Simulation summary

Co4Ni5Pt [Amm2]
functional: PET-OMat-S (machine-learned potential)
volume: 11.4 Å³/atom

Ti3Ir3SiGe2 [P-62m]
functional: PET-MAD-S 1.6 (machine-learned potential)
volume: 14.8 Å³/atom

Co4N [Pm-3m], at 8 GPa
functional: vdW-DF2
volume: 10.7 Å³/atom

BiI6InK2 [R3]
functional: MACE-MPA-0 (machine-learned potential)
volume: 49.5 Å³/atom